According to DFT-PBEsol, tetragonal MgInBr₂Cl (P4/mmm) has a harmonic average of the effective mass of holes over crystal directions of 0.512 m0, a G_H of 17.70 GPa, an isotropic Young's modulus in the Voigt–Reuss–Hill (VRH) scheme of 45.10 GPa, an elastic constant C11 of 58.97 GPa and an elastic constant C12 of 17.15 GPa.

According to DFT-r2SCAN, trigonal BaBi₂O₆ (P3̄1m) has a bulk modulus K of 77 GPa.

According to r2SCAN+U+rVV10, triclinic ZnMnIn₂Br₆ (P1) has a number of electrons in occupied 5p states per In atom of 0.8, a number of electrons in occupied 4p states per Br atom of 5.5 and a band center ε_4p − E_VBM of occupied Br states of -2.13 eV.

At the DFT-r2SCAN level, monoclinic Ca₃La₂Ru₂ (C2/m) shows an unscreened Drude plasma energy of 2.58 eV, a minimum Drude plasma frequency over polarization directions of 2.03 eV, a lowest plasmon energy ħω_pl of 11.34 eV, a negative of the ratio of the real to the imaginary part of the permittivity at 633 nm of 0.13, an α_s (opaque sample) of 47 % and a visible light transmittance of a 10 nm film of 29 %.

At the DFT-r2SCAN level, post-perovskite MgGeO3 (Cmcm) shows a frequency-pressure slope of the highest phonon mode of 5.0 cm-1/GPa, a Grüneisen parameter of the highest-frequency mode of 1.25, a minimum mode Grüneisen parameter γ_min (ω ≥ 50 cm-1) of 0.6 and a bulk modulus B of 189 GPa. Measurements on MgGeO3 (ilmenite, R-3) find a bulk modulus of 195 GPa (diamond-anvil powder XRD).

According to r2SCAN+U, trigonal FeTiRuO₆ (P3̄1c) has a dE_g/dP of -6.9 meV/GPa, a calculated V(dE_g/dV) of 1.32 eV, a volume dependence of the magnetic moment, ∂ln m/∂ln V of 0.25 and an inverse volume compressibility of 191 GPa.

According to DFT-r2SCAN, Li4Ir2GaSi (P-4m2) has a NN Ir–Si separation of 2.48 Å, a NN Li–Ir separation of 2.48 Å, a NN Li–Ga separation of 2.54 Å and a d_NN(Li–Li) of 2.54 Å.

At the DFT-r2SCAN level, hexagonal TiNiC (P6̄2m) (remark: metallic, and in good metals electrons carry most of the heat) shows a B/G of 1.94, a longitudinal acoustic velocity of 8.20 km s⁻¹, a transverse acoustic velocity of 4.53 km s⁻¹, an average acoustic velocity of 5.05 km s⁻¹, a Θ_D of 707 K and a minimum lattice thermal conductivity κ_min of 2.1 W/m-K.

At the DFT-r2SCAN level, the (0001) surface of trigonal ZnSbAsO₆ (P3̄1c) (a half-occupied layer of Zn termination above 3 O, from the bulk band edges) shows a surface IP of 7.97 eV.

At the DFT-PBEsol level, the (11-20) surface of HgBiAs (R3m) (8.0 Å film) shows a specific surface energy of 0.32 J m⁻².

According to DFT-r2SCAN, triclinic Ag₂Zn₂Ga₅ (P1̄) has a NN Zn–Ga separation of 2.51 Å, a d_NN(Ga–Ga) of 2.56 Å and a NN Ag–Ga separation of 2.61 Å.

At the r2SCAN shifted to the HSE06 gap level, tetragonal CaMg₃₀ZnO₃₂ (P4/mmm) shows a lowest photon energy with direct absorption coefficient α_dir ≥ 1 μm⁻¹ of 6.36 eV, a calculated excess of the optical onset over the energy gap of 0.17 eV, a lowest photon energy with direct absorption coefficient α_dir ≥ 10 μm⁻¹ of 6.86 eV, an α_dir(589 nm) of 0.00 per μm and a photovoltaic efficiency limit of a 0.5 μm film from direct optical transitions of 0.0 %.

At the DFT-r2SCAN level, cubic Ti₃ZnN (Pm3̄m) shows a volume of 13.6 Å3/atom.

According to r2SCAN + SOC, rhombohedral GeP₂Se₆ (R3) (remark: The undoped crystal's own electrons and holes change the coefficient by 10 μV/K or more up to 10¹⁸ per cm³ at 600 K and up to 10²⁰ at 900 K, and the second set's often at heavier doping and lower temperature too. Those values, of which some even have their sign reversed, hang on the gap, and on giving electrons and holes the same relaxation time. r2SCAN usually makes a gap too narrow. HSE06 gives these bands a gap of 1.01 eV) has an intrinsic Seebeck coefficient at 600 K with DOS scattering of -436 μV/K and an intrinsic Seebeck coefficient at 900 K with DOS scattering of -282 μV/K.

According to r2SCAN+rVV10, Pnnm CrB4(001) on I4/mcm KInTe2(100) (remark: this method failed a lab check: work of separation) has a work of separation (WoS) of 1.27 J m⁻².

At the r2SCAN+rVV10 level, triclinic C₆H₆CeNO₈S (P1̄) shows a stiffness coefficient c45 of -5.1 GPa, a stiffness coefficient c46 of 1.1 GPa and a stiffness coefficient c56 of 0.3 GPa.

According to DFT-r2SCAN, orthorhombic Y₃Pt₃In₂Sn (Amm2) has a density of states at the Fermi energy of 0.47 per eV per atom.

At the GW (G0W0@r2SCAN) level, CdSiS3 (R-3) shows a calculated min. direct gap of 2.768 eV.

At the DFT-r2SCAN level, orthorhombic LaZn₁₀Al₂ (Fmmm) shows a G of 53.1 GPa, a Young's modulus of elasticity of 132 GPa, a Poisson's coefficient ν of 0.25, a mass density of 6.72 g/cm^3, an inverse volume compressibility of 86.2 GPa and a universal anisotropy of 0.30.

According to r2SCAN+rVV10, monoclinic K₂LaBiTe₄ (P2/m) (at 300 K) has a phonon thermal conductivity along the a axis of 1.4 W/m-K, a lattice thermal conductivity along [010] of 1.8 W/m-K and a phonon thermal conductivity parallel to c of 1.1 W/m-K.

According to PET-OMAD-S (machine-learned potential), In6PAs4Sb (Pmm2) has a θ_D from elastic constants of 228.4 K.

At the r2SCAN+rVV10 with HSE06 band edges level, α-MoB(001) deposited on orthorhombic AlGaN₂(010) [wurtzite (10-10)] (remark: this method failed a lab check: a barrier's change between two metals on one substrate) shows an electron Schottky barrier of 2.06 eV and a hole Schottky barrier of 2.33 eV.

According to r2SCAN + SOC, orthorhombic Sr₂CaS₃ (Immm) has a valence-band split-off energy of 0.10 eV, a hole-band spin splitting of 0.00 meV, a valence-band spin-splitting coefficient α of 0.00 eV Å, a SOC-induced conduction-band spin splitting of 0.00 meV and a conduction band spin splitting parameter α_c of 0.00 eV Å.

According to r2SCAN and r2SCAN+rVV10, tetragonal ordered AlSb₀.₅As₀.₅ (I4̄2d) has a static k value of 11.0.